DFT results

Task: estimate the DFT (r2SCAN) result for CuLa₂LiO₂Se₂ [P4̄m2, no. 115] (keeping the LiLa₂CuO₂S₂ lattice) (remark: without LO-TO splitting).
Answer: highest phonon wavenumber at q = 0 (without LO–TO splitting) 482 cm⁻¹

Task: estimate the hybrid DFT (HSE06) result for a random mixed crystal of CdSe₀.₃₇₁Te₀.₆₂₉ [F4̄3m, no. 216].
Answer: calculated SOC-corrected band gap 1.23 eV and calculated band-gap bowing 0.50 eV

Task: estimate the DFT (r2SCAN) result for Au8Ag3 [C2/m] (+3% biaxial strain in the (001) plane, other dimensions held).
Answer: ⟨d_NN⟩ 2.923 Å, minimum first-shell distance around Ag 2.928 Å and distance from Ag to its farthest first-shell neighbor 3.005 Å

Q: What does DFT (r2SCAN) give for Al₂NiTb [Cmcm, no. 63]?
A: The unscreened plasma energy ħω_pl is 3.9 eV, the rms Fermi velocity is 0.51 ×10⁶ m/s, the density of states at the Fermi level for both spins is 0.40 per eV per atom, the Eliashberg coupling constant λ is 0.27, the λ_tr is 0.30 and the phonon energy at 50% of the integrated transport EPC strength λ_tr is 18 meV.

Task: estimate the DFT (r2SCAN) result for CuZnO(AsO4) [Pnnm].
Answer: convex hull distance ΔE_hull 51 meV per atom, crystal binding energy relative to isolated atoms 3.99 eV per atom and density ρ 4.43 g/cm³

Q: What does HSE06 + SOC give for conduction electrons in Ga₃InO₆ [P1̄, no. 2]?
A: The 600 K Seebeck coefficient when doped to 1e+18 carriers per cubic centimeter is -411 uV/K, the 600 K Seebeck coefficient when doped to 1e+19 carriers per cubic centimeter is -220 uV/K and the 600 K Seebeck coefficient when doped to 1e+20 carriers per cubic centimeter is -74 uV/K.

Task: estimate the PBEsol+DMFT result for O₂PdZn [R3̄m, no. 166] (applied [11̄00]–[0001] shear of +1.8%).
Answer: largest long-lived d-shell local moment in the paramagnetic state 0.070 μB, maximum equal-time d-shell moment 0.945 μB and quasi-particle mass in units of the bare band mass 1.074

Q: What does DFT (PBEsol) give for Ta4N5 [I4/m] (-1.5% uniaxial strain along [100])?
A: The density of electronic states g(E) within roughly 0.2 eV on either side of the Fermi level is 0.169 states/eV per atom, the E_strain is 4.365 meV per atom and the applied uniaxial stress (σ > 0 for tension) is -8.370 GPa.